Simulation summary

DFT (PBEsol) run on ordered Ta₀.₂₅Nb₀.₇₅C (No. 166) finished: conventional cell volume (hexagonal axes) = 263.9 Å³, number of atoms in the cell = 24
DFT (r2SCAN) run on CaZnCdSO₆ (No. 146) (remark: doubtful: the cells may differ in a second way, such as a distortion that only some of them made, so their differences needn't come from the stated change) finished: unit-cell volume (hexagonal axes) = 322.5 Å³, number of formula units Z = 3
hybrid DFT (HSE06) run on PbPtO4 (I41md) finished: cell volume = 292.2 Å³, number of formula units Z = 4
DFT (PBEsol) run on Tm₃B₅O₁₂ (No. 53) finished: unit cell volume = 720.0 Å³, number of formula units Z = 4, volume per atom = 9.000 Å³